* Sc₃Pd₂Ge₄ (space group C2/m, monoclinic), V_Pd[0], 27-atom host supercell: PBEsol density of states within about 0.4 eV of the Fermi level 0.457 states/eV per atom
* C₂₄H₁₄N₂ (space group P2₁, monoclinic): r²SCAN+rVV10 electrons per atom (filled shells, C 2p) 2.8, band centre from the valence band top (filled shells, C 2p) -4.56 eV, electrons per atom (filled shells, H 1s) 0.7, band centre from the valence band top (filled shells, H 1s) -5.95 eV, electrons per atom (filled shells, N 2p) 3.5, band centre from the valence band top (filled shells, N 2p) -3.75 eV
* FrRbTiCl₆ (space group F4̄3m, cubic): r²SCAN+D3(BJ)-ATM lowest optical phonon at the zone centre (negative if imaginary) 49.20 cm⁻¹, mean electronic relative permittivity 3.122, long-wavelength refractive index (mean over directions) 1.767, birefringence (extraordinary less ordinary index) 0.000
* Ca₄ZnO₅ (space group I4, tetragonal), (1 1 0) surface, film 10.4 angstroms in thickness: HSE06 calculated smallest direct gap 3.368 eV
* V₄Ga₃ (space group I4/mmm, tetragonal): r²SCAN states at the Fermi level 0.76 per eV per atom
* qatranaite (CaZn₂(OH)₆·2H₂O): r²SCAN electron Frohlich coupling 2.42, electron polaron binding 159 meV, electron polaron mass 0.77 m_e, mean longitudinal polar phonon 63 meV
* PbNb₆O₁₆ (space group Amm2, orthorhombic): r²SCAN+rVV10 electron effective mass 0.60 electron masses
* HoTl₃ (space group Pm3̄m, cubic): r²SCAN nearest neighbours (Ho–Tl) 3.33 Å
* SbTe (space group P3̄m1, trigonal): r²SCAN+rVV10 rms displacement along one axis at 0 K (Sb) 0.044 Å, rms displacement along one axis at 0 K (Te) 0.041 Å
* Ti₆InBi (space group Amm2, orthorhombic): r²SCAN volume 19 Å³ per atom
* MnGa₁₂ (space group Im3̄, cubic), (0 0 1) surface, film 3.7 angstroms in thickness: PBEsol mean distance to the nearest neighbour 2.670 Å, distance between the film's outermost nuclei 2.850 Å, shortest distance between two atoms 2.633 Å
* Cs₂NaCaH₅ (space group I4mm, tetragonal): r²SCAN+U ΔSCF, scaled to measurement estimated energy of Ce³⁺'s lowest 4f-5d absorption 2.47 eV
* Mg₄CuGa (space group I422, tetragonal), (1 1 0) surface, outermost layer Mg, subsurface CuGa and, on the other side, outermost layer 2 Mg, subsurface Mg: r²SCAN mean surface energy 0.85 J/m², mean tensile surface stress averaged over directions 1.0 N/m
* La₂PtO₄ (space group Cmce, orthorhombic), holes: r²SCAN+SOC (remark: The undoped crystal's own electrons and holes change the coefficient by 10 μV/K or more up to 10¹⁸ per cm³ at 600 K and up to 10²⁰ at 900 K, and the second set's often at heavier doping and lower temperature too. Those values, of which some even have their sign reversed, hang on the gap, and on giving electrons and holes the same relaxation time. r2SCAN usually makes a gap too narrow. HSE06 gives these bands a gap of 1.76 eV) Seebeck coefficient at 600 K (doping 1e+18 per cm³) 396 μV/K, Seebeck coefficient at 600 K (doping 1e+19 per cm³) 620 μV/K, Seebeck coefficient at 600 K (doping 1e+20 per cm³) 430 μV/K, Seebeck coefficient at 600 K (doping 1e+21 per cm³) 232 μV/K
* VCrRuGa (space group F-43m), (110) surface, 6.3 Å film: PBEsol (remark: doubtful) work function 4.7 eV
* film of Mo (100) on PdGa (100): r²SCAN+rVV10 work of separation 3.61 J/m², shortest distance across 2.58 Å, contact potential -0.56 eV
* GdNi(SO₄)(OH)₃ (space group Pnma, orthorhombic): r²SCAN+U and HSE06 highest polar longitudinal frequency 3637 cm-1
* ZnIn2Te4 (space group P-42m), electrons: r²SCAN+SOC (remark: The undoped crystal's own electrons and holes change the coefficient by 10 μV/K or more up to 10¹⁸ per cm³ at 900 K, and the second set's often at heavier doping and lower temperature too. Those values hang on the gap, and on giving electrons and holes the same relaxation time. r2SCAN usually makes a gap too narrow. HSE06 gives these bands a gap of 1.23 eV) Seebeck coefficient at 600 K (doping 1e+18 per cm³) -509 μV/K, Seebeck coefficient at 600 K (doping 1e+19 per cm³) -314 μV/K, Seebeck coefficient at 600 K (doping 1e+20 per cm³) -142 μV/K
* CaLaC₄ (space group C2/m, monoclinic): r²SCAN calculated band gap 0.0 eV
* ZrRhAu₂ (space group I4̄m2, tetragonal): r²SCAN states at the Fermi level per eV per atom of its element (Zr 4d) 0.56, states at the Fermi level per eV per atom of its element (Rh 4d) 0.24, states at the Fermi level per eV per atom of its element (Au 5d) 0.054
* ZnInON (space group Pmc2₁, orthorhombic), electron carriers: r²SCAN+SOC (remark: The undoped crystal's own electrons and holes change the coefficient by 10 μV/K or more up to 10¹⁸ per cm³ at 600 K and up to 10¹⁹ at 900 K, and the second set's often at heavier doping and lower temperature too. Those values hang on the gap, and on giving electrons and holes the same relaxation time. r2SCAN usually makes a gap too narrow. HSE06 gives these bands a gap of 1.10 eV) Seebeck coefficient at 300 K (doping 1e+18 per cm³) -156 μV/K, Seebeck coefficient at 300 K (doping 1e+19 per cm³) -55 μV/K
* BeAs2 (space group P21/c): r²SCAN+SOC (remark: The undoped crystal's own electrons and holes change the coefficient by 10 μV/K or more up to 10¹⁸ per cm³ at 900 K, and the second set's often at heavier doping and lower temperature too. Those values hang on the gap, and on giving electrons and holes the same relaxation time. r2SCAN usually makes a gap too narrow. HSE06 gives these bands a gap of 1.40 eV) undoped Seebeck coefficient (600 K) 67 μV/K, undoped Seebeck coefficient (900 K) 23 μV/K
* Bi₅Fe₂O₁₂ (space group C2/m, monoclinic): r²SCAN+U electron mass (at 2° from a) 2.4 m_e, electron mass (along b) 3.6 m_e, electron mass (at 2° from the normal to the ab plane) 32 m_e
* α-P3N5 (space group C2/c), at 300 K: r²SCAN median free path (heat carriers) 10 nm, median speed (heat carriers) 4.6 km/s, median lifetime (heat carriers) 2.5 ps